According to a learned potential, harmonic, at constant volume, without any electrons' part, on a structure that the potential relaxed and DFT didn't, monoclinic K$_4$Ag$_4$BrF$_{15}$ in Cm has a harmonic vibrational heat capacity at T = 298 K using a machine-learning force field (MLFF) of 516 J/(mol K).

According to a learned potential, harmonic, at constant volume, without any electrons' part, on a structure that the potential relaxed and DFT didn't, tetragonal intermetallic RbAu$_3$Sn$_4$ in P4/mmm has a harmonic vibrational heat capacity at T = 298 K using a machine-learning force field (MLFF) of 196.0 J/(mol K).

According to a learned potential, harmonic, at constant volume, without any electrons' part, on a structure that the potential relaxed and DFT didn't, monoclinic MnAl$_7$Nb$_8$O$_{31}$F in Pm (element: F) has a harmonic vibrational heat capacity at T = 298 K using a machine-learning force field (MLFF) of 840 J/(mol K).

At the PET-MAD, harmonic, at constant volume, on a structure that the potential relaxed and DFT didn't level, rhombohedral NiZnAsBr in R-3m shows a harmonic vibrational heat capacity at T = 298 K using a machine-learning force field (MLFF) of 94.4 J/(mol K).

According to PET-OMat, harmonic, at constant volume, on a structure that the potential relaxed and DFT didn't, monoclinic CuSc$_2$O$_3$(TeO$_3$) in P2$_1$/c has a harmonic vibrational heat capacity at T = 298 K using a machine-learning force field (MLFF) of 199 J/(mol K).

According to a learned potential, harmonic, at constant volume, without any electrons' part, on a structure that the potential relaxed and DFT didn't, tetragonal lithium barium aluminum nitride LiBaAl$_3$N$_4$ in P4$_2$/m has a harmonic vibrational heat capacity at T = 298 K using a machine-learning force field (MLFF) of 154.8 J/(mol K).

According to PET-MAD, harmonic, at constant volume, on a structure that the potential relaxed and DFT didn't, monoclinic zinc gallium oxide Zn$_2$Ga$_2$O$_5$ in P2$_1$ has a harmonic vibrational heat capacity at T = 298 K using a machine-learning force field (MLFF) of 172.8 J/(mol K).

At the PET-MAD, harmonic, at constant volume, on a structure that the potential relaxed and DFT didn't level, monoclinic lanthanum magnesium nitride La$_2$Mg$_3$N$_4$ in P2$_1$/m shows a harmonic vibrational heat capacity at T = 298 K using a machine-learning force field (MLFF) of 182.7 J/(mol K).

At the PET-MAD, harmonic, at constant volume, on a structure that the potential relaxed and DFT didn't level, triclinic lanthanum yttrium chromium oxide LaYCrO$_6$ in P-1 shows a harmonic vibrational heat capacity at T = 298 K using a machine-learning force field (MLFF) of 172.8 J/(mol K).

According to a learned potential, harmonic, at constant volume, without any electrons' part, on a structure that the potential relaxed and DFT didn't, ferrous pseudobrookite (FeTi$_2$O$_5$) has a harmonic vibrational heat capacity at T = 298 K using a machine-learning force field (MLFF) of 148.8 J/(mol K).

According to PET-OMat, harmonic, at constant volume, on a structure that the potential relaxed and DFT didn't, monoclinic yttrium nickel oxide Y$_2$Ni$_2$O$_5$ in P2$_1$/m has a harmonic vibrational heat capacity at T = 298 K using a machine-learning force field (MLFF) of 183.6 J/(mol K).

At the PET-MAD, harmonic, at constant volume, on a structure that the potential relaxed and DFT didn't level, orthorhombic LaSi$_3$As$_5$ in Cmcm shows a harmonic vibrational heat capacity at T = 298 K using a machine-learning force field (MLFF) of 202.5 J/(mol K).